DFT results

Task: estimate the r²SCAN+rVV10 result for the (001) facet of YIn7Se20 (yttrium indium selenide) [Cm].
Answer: surface energy γ 0.23 J m-2

Task: estimate the r²SCAN+D4 result for BaMg2As2O8 [R-3] (at 3 GPa).
Answer: static dielectric constant ε0 8.5

Q: What does r²SCAN+rVV10 give for Ba2SnS4 (barium tin sulfide) [Pna21]?
A: The bulk modulus B is 36 GPa.

Q: What does r²SCAN give for intermetallic Sr2Rh2Zn [Immm]?
A: The intraband plasma frequency is 3.70 eV, the vF,rms is 5.38 ×10⁵ m/s, the bulk resistivity × electron mean free path is 20.2 ×10⁻¹⁶ Ω m², the ωp,min is 2.94 eV, the maximum plasma frequency is 4.07 eV and the best-axis ρλ is 17.1 ×10⁻¹⁶ Ω m².

Q: What does r²SCAN with HSE06 band edges give for chromium at the scandium position (Cr_Sc) in Sc4In2O9 (scandium indium oxide) [P-3c1] (site 4d at 1/3 2/3 0.31)?
A: The number of unpaired electrons (q = +3) is 0.00, the number of unpaired electrons (q = +2) is 1, the number of unpaired electrons (q = +1) is 2, the number of unpaired electrons (q = 0) is 3 and the number of unpaired electrons (q = -1) is 4.

Task: estimate the optB86b-vdW result for La3Ta2N6 (lanthanum tantalum nitride) [I4/mmm].
Answer: net magnetic moment μ 0.00 μ_B/atom

Task: estimate the r²SCAN result for intermetallic Mg5Pd4Pt [P4/mmm].
Answer: Im ε_inter at ħω = 3 eV 7.2 and Im ε_inter at ħω = 5 eV 4.2

Q: What does r²SCAN give for Y4TiIr5 [P4/mmm]?
A: The DOS at EF with SOC is 0.39 per eV per atom and the atomisation energy per atom including spin-orbit effects is 6.11 eV/atom.

Q: What does r²SCAN+rVV10 give for intermetallic BaCaBi3 [Pnna]?
A: The heat of formation is -0.85 eV/atom.

Task: estimate the r²SCAN result for ordered Ge0.625Sn0.375 [R3m].
Answer: mean atomic volume 27.4 Å3/atom

Task: estimate the r²SCAN result for intermetallic CaIrInGa [C2/m].
Answer: mean atomic volume 20.9 Å3/atom

Q: What does HSEsol give for oxygen at the boron position (O_B) in tetragonal diiron boride [I4/mcm] (25% O)?
A: The electronic density of states near the Fermi level (within about 0.4 eV) is 0.295 states/eV per atom, the spin polarisation near the Fermi level is -45.07 %, the cell spin magnetic moment is 22.97 μ_B and the largest local magnetic moment (spin contribution) is 3.021 μ_B.

Q: What does GAM give for Mn5NiS8 (manganese nickel sulfide) [I-4m2]?
A: The electronic density of states near the Fermi level (within about 0.4 eV) is 0.500 states/eV per atom, the spin polarisation near the Fermi level is 50.51 % and the largest local magnetic moment (spin contribution) is 3.773 μ_B.

Task: estimate the r²SCAN result for Y3Ni13B2 [P6/mmm].
Answer: average Y Bader charge 1.72 e, average Ni Bader charge -0.34 e and average B Bader charge -0.34 e

Q: What does HSE06 give for Li4TaSb11O32 [Fmmm]?
A: The heat of formation is -1.58 eV/atom.

Q: What does r²SCAN+rVV10 give for Pnma NaMgF3(010) on I41/a SrMoO4(001)?
A: The work of separation W_sep is 1.18 J m-2, the shortest interatomic distance across the interface is 2.09 Å and the dipole-induced potential shift at the interface is 0.32 eV.

Task: estimate the r²SCAN+U result for Tl3PbNi2F9 [P-3m1].
Answer: CBM effective mass 0.82 m_e

Task: estimate the r²SCAN result for Ti2IrPd [P4/mmm].
Answer: width of the hyperbolic frequency range 0.00 eV and mean ε2 over 800–2500 nm (interband only, no Drude term) 44

Task: estimate the r²SCAN result for Ti5Sn [Cmmm].
Answer: stiffness matrix element C11 152 GPa, stiffness matrix element C12 76.8 GPa, stiffness matrix element C13 108 GPa, stiffness matrix element C22 187 GPa, stiffness matrix element C23 73.3 GPa and stiffness matrix element C33 149 GPa

Task: estimate the r²SCAN result for Ba2Pd6PtSb [C2/m].
Answer: DOS at EF with SOC 0.42 per eV per atom

Task: estimate the r²SCAN result for CaYMg6 [Amm2].
Answer: stiffness matrix element C44 13.3 GPa, stiffness matrix element C55 19.1 GPa and stiffness matrix element C66 23.9 GPa

Q: What does r²SCAN+rVV10 and r²SCAN give for PtSn3S8 (platinum tin sulfide) [R-3m]?
A: The average longitudinal optical (LO) phonon energy is 31 meV.

Q: What does vdW-DF3-opt2 give for SrMg2F6 (strontium magnesium fluoride) [P-31m] (remark: doubtful)?
A: The orientationally averaged effective hole mass (harmonic average) is 5.560 m_e.

Task: estimate the RPBE result for potassium ferrate [Pnma] (compare: mixture).
Answer: RPBE equilibrium volume 19.33 Å3/atom, ΔEf (RPBE) -1.390 eV/atom and largest atomic magnetic moment calculated with the RPBE functional 1.19 μ_B
Experiment gives K2FeO4 (Pnma) a formation enthalpy of -1027 kJ/mol.

Task: estimate the r²SCAN result for the YIr2/ZnSe(110) metal-semiconductor junction.
Answer: interfacial energy γ 0.06 J m-2

Task: estimate the r²SCAN result for intermetallic MgTi5Ga3(10-10) surface [P63/mcm] (remark: on the Ti2Ga side of (10−10), with the saddle 0.60 eV below the gas).
Answer: dissociative adsorption barrier of gas-phase H2O (r2SCAN) 0.00 eV

Task: estimate the r²SCAN+rVV10 result for Y4SbTeSe2 [P2/m].
Answer: electric field gradient Vzz at Sb -1.22 ×10²¹ V/m², Sb quadrupolar asymmetry parameter ηQ 0.61, size of the Sb NMR quadrupolar coupling CQ 16.0 MHz, highest NQR transition frequency for Sb 4.53 MHz, electric field gradient Vzz at Te 4.51 ×10²¹ V/m² and Te quadrupolar asymmetry parameter ηQ 0.33

Task: estimate the r²SCAN result for KGe(CO3)(PO4) [P21].
Answer: heat of formation -1.99 eV/atom

Task: estimate the r²SCAN+rVV10 with HSE06 band edges result for a vacant sulfur site (Vac_S) in antimony trisulfide [C2/m] (site 4i at 0.43 0 0.66, in the growth that favours it most).
Answer: midgap formation energy 0.77 eV

Q: What does r²SCAN give for PdCu7 [Fm-3m]?
A: The heat of formation is -0.05 eV/atom.

Task: estimate the r²SCAN+rVV10 shifted to the HSE06 gap result for C3H8ClNO2 [P21/c].
Answer: index of refraction for b-polarized light (589 nm) 1.57, principal refractive index at 589 nm (31° from a) 1.63 and refractive index at 589 nm at 42° to the c axis 1.64

Task: estimate the r²SCAN result for Zr2TiNbO [P4/mmm].
Answer: size of the Ti NMR quadrupolar coupling CQ 19.8 MHz, highest NQR transition frequency for Ti 4.25 MHz, electric field gradient Vzz at Nb 1.79 ×10²¹ V/m², Nb quadrupolar asymmetry parameter ηQ 0.00, size of the Nb NMR quadrupolar coupling CQ 13.9 MHz and highest NQR transition frequency for Nb 2.31 MHz